Calculated properties

With SevenNet-0 (machine-learned potential), we obtain for HfNi2Sb (space group P63/mmc) a unit-cell volume (Z = 2) of 127.1 Å³.
Calculations on LaAg₂SnGe (space group I4mm) with r2SCAN yield a cell volume V (Z = 2) of 227.9 Å³.
Calculations on CsGdO2 (space group P63/mmc) with PBEsol yield a cell volume of 148.4 Å³, a number of formula units Z of 2 and a volume per atom of 18.55 Å³.
With r2SCAN, we obtain for Sc₃PtCu₂ (space group P-3m1) a conventional cell volume (12 atoms) of 206.3 Å³ and a volume per atom of 17.19 Å³.
With PET-OMat-S (machine-learned potential), we obtain for Ga₇NP₃Bi₃ (space group R3m) a unit cell volume (hexagonal axes) of 1029 Å³ and a number of formula units Z of 3.
Calculations on HgZn₇Te₈ (space group Pm) with PBEsol yield a unit cell volume (16 atoms) of 459.5 Å³.
With PW91, we obtain for HfTiMoN₃ (space group P3m1) a volume of the unit cell (Z = 1) of 63.06 Å³.
With r2SCAN, we obtain for Cu2Mg2Hg3CdGa2Te10 (space group C2) a unit cell volume of 1269 Å³ and a number of atoms in the cell of 40.
With PET-OMAD-S (machine-learned potential), we obtain for monoclinic AlNbO₄ (space group C2/m) a unit cell volume (24 atoms) of 282.5 Å³ and a volume per atom of 11.77 Å³.
With HSE06, we obtain for CaGeTe₂ (space group P4/mmm) a volume of the unit cell (4 atoms) of 118.7 Å³.
With rigid-ion Morse (force field), we obtain for CaZnO₂ (space group Pmmn) a cell volume V (8 atoms) of 91.31 Å³ and a volume per atom of 11.41 Å³.
Calculations on TaTiSi₄ (space group F222) with PET-OMat-S (machine-learned potential) yield a volume of the conventional unit cell (24 atoms) of 346.7 Å³ and a volume per atom of 14.45 Å³.
Calculations on CdI2-type VCl2 (space group P-3m1) with PBEsol yield a conventional cell volume of 64.41 Å³ and a number of atoms in the cell of 3.
With MS-PBEl, we obtain for ZrCu₂Ga (space group Fm-3m) a unit cell volume (Z = 4) of 236.4 Å³.
With r2SCAN, we obtain for SrCu₂GeSe₄ (space group Ama2) a unit-cell volume (Z = 4) of 765.1 Å³.
With PBEsol, we obtain for Cs₂Li₂SSe (space group P4mm) a unit cell volume of 158.0 Å³ and a number of formula units Z of 1.
With r2SCAN, we obtain for NaO₂ (space group Pnnm) a volume of the conventional unit cell (6 atoms) of 78.96 Å³.
Calculations on MnFe3PtNi (space group Pmm2) with PBEsol (remark: doubtful) yield a cell volume V of 69.97 Å³, a number of formula units Z of 1 and a volume per atom of 11.66 Å³.
Calculations on SrCa₂NAs (space group P4/mmm) with r2SCAN yield a unit cell volume (Z = 1) of 115.8 Å³ and a volume per atom of 23.16 Å³.
With LDA, we obtain for Sn₂Si (space group P-3m1) a volume of the conventional unit cell (6 atoms) of 171.7 Å³.
With r²SCAN+rVV10, we obtain for Ge₄SSe₃ (space group Pm) a cell volume V of 184.5 Å³ and a number of formula units Z of 1.
With PET-MAD-S 1.6 (machine-learned potential), we obtain for TiMo₂ (space group I4/mmm) a unit cell volume (Z = 2) of 95.86 Å³.
With SevenNet-l3i5 (machine-learned potential), we obtain for Ca2AlTaO6 (space group I4/m) a unit cell volume (Z = 2) of 228.8 Å³ and a volume per atom of 11.44 Å³.
With MACE-MPA-0 (machine-learned potential), we obtain for ferberite (FeWO4) (space group P2/c) a volume of the unit cell (Z = 2) of 144.6 Å³.